DFT results

formula & symmetry & case & theory & result \\
\hline
O3 Pb1 Zr1 & Amm2 & holes & HSE06 with spin–orbit coupling & thermopower S with 1e+18 carriers/cm³ at 600 K 538 μV K⁻¹; thermopower S with 1e+19 carriers/cm³ at 600 K 342 μV K⁻¹; thermopower S with 1e+20 carriers/cm³ at 600 K 166 μV K⁻¹; thermopower S with 1e+21 carriers/cm³ at 600 K 97 μV K⁻¹ \\
paraelectric Sn$_{2}$P$_{2}$S$_{6}$ & - & holes & HSE06 with spin–orbit coupling & thermopower S with 1e+18 carriers/cm³ at 600 K 678 μV K⁻¹; thermopower S with 1e+19 carriers/cm³ at 600 K 480 μV K⁻¹; thermopower S with 1e+20 carriers/cm³ at 600 K 284 μV K⁻¹; thermopower S with 1e+21 carriers/cm³ at 600 K 111 μV K⁻¹ \\
minyulite (KAl$_{2}$(PO$_{4}$)$_{2}$F·4H$_{2}$O) & - & electrons & HSE06 with spin–orbit coupling & thermopower S with 1e+18 carriers/cm³ at 600 K -506 μV K⁻¹; thermopower S with 1e+19 carriers/cm³ at 600 K -310 μV K⁻¹; thermopower S with 1e+20 carriers/cm³ at 600 K -134 μV K⁻¹ \\
Ag1 Br1 Hg1 S1 & Pmma & electrons & HSE06 with spin–orbit coupling & thermopower S with 1e+18 carriers/cm³ at 600 K -436 μV K⁻¹; thermopower S with 1e+19 carriers/cm³ at 600 K -243 μV K⁻¹; thermopower S with 1e+20 carriers/cm³ at 600 K -87 μV K⁻¹ \\